Calculated properties

Calculations on PtSi2Y (space group Immm, no. 71) with DFT (r2SCAN) yield an ε2 at 3 eV excluding the intraband (Drude) term of 13 and an ε2 at 5 eV excluding the intraband (Drude) term of 10.

Calculations on Al2Au4Zn (space group Pbam, no. 55) with DFT (r2SCAN) yield an orbital-resolved DOS at EF for Au 5d (eV⁻¹ per Au atom) of 0.066, an orbital-resolved DOS at EF for Zn 3d (eV⁻¹ per Zn atom) of 0.007 and an orbital-resolved DOS at EF for Al 3p (eV⁻¹ per Al atom) of 0.37.

Calculations on the beta-quartz O2Si(11-20) surface (terminated by half a layer of Si over 2 O, from the bulk band edges) with hybrid DFT (HSE06) yield a surface electron affinity (EA) of 1.65 eV. As measured, O2Si (amorphous) has a surface electron affinity of 0.9 eV (300 K, approximate).

With r²SCAN+rVV10 with HSE06 band edges, we obtain for HfN(100) [Fm-3m] on top of SnF4(001) [I4/mmm] (remark: this method failed a lab check: a barrier's change between two metals on one substrate) an n-type SBH of -0.0625 eV and a p-type SBH of 5.61 eV.

With DFT (r2SCAN), we obtain for the Co2La2O3Se2(105) surface (space group I4/mmm, no. 139) a γ_surf of 0.72 J/m^2.

Calculations on YAg2Ga2 (space group I4/mmm) with DFT (r2SCAN) yield a resistivity–mean free path product along the worst axis of 13.5 ×10⁻¹⁶ Ω m².

Calculations on Er(0001) [P63/mmc] on Tm(0001) [P63/mmc] with r²SCAN+rVV10 yield a W_sep of 2.75 J/m^2, a smallest cross-interface atomic separation of 3.44 angstrom and an interfacial contact potential of -0.0121 eV.

With r²SCAN+rVV10, we obtain for Al2Cd3Ge3O12 (space group Ia-3d, no. 230) (remark: no self-trapped carrier was found) a self-trapping energy of the electron polaron of 0.00 eV.

Calculations on O on N's site in β-Si3N4 (space group P63/m) with hybrid DFT (HSE06) (remark: the host may rearrange around O_N(-3); some electrons of O_N(-3) may be the host's own; shallow levels aren't counted) yield a lowest charge at which the defect is stable of -3 e.

With r²SCAN+rVV10, we obtain for the AgSe2(201) surface (space group Pa-3, no. 205) a γ_surf of 0.55 J/m^2.

With r²SCAN+U, we obtain for IrNiO6Te (space group P-31c, no. 163) (300 K) a cubic-to-harmonic force ratio in percent at classical thermal displacements of 13, a four-phonon percentage of the total scattering rate of heat-carrying phonons of 4 and a coherence contribution to lattice thermal conductivity in percent of 3.

With DFT (r2SCAN), we obtain for the (013) surface of Pt2Al (space group Pnma) a γ_surf of 1.66 J/m^2.

With SCAN, we obtain for O6Sc3Y (space group P21/m, no. 11) a D_calc of 4.64 g/cm³.

With r²SCAN with HSE06 band edges, we obtain for a Mo(Sb) center in CsF6Sb (space group R-3, no. 148) an unpaired electron count at charge +1 of 0.00, an unpaired electron count at charge 0 of 1 and an unpaired electron count at charge -1 of 2.

Calculations on Ag2Be6GaAlO10 (space group P-3m1) with DFT (r2SCAN) yield a B0 of 199 GPa.

With DFT (PBEsol), we obtain for MnNbRu2 (space group Fm-3m, no. 225) a spin polarisation of the electronic states near the Fermi level of 58.29 %, a maximum zone-centre phonon frequency ω_max of the modelled cell of 252.8 1/cm and a largest local magnetic moment (spin contribution) of 3.422 μB.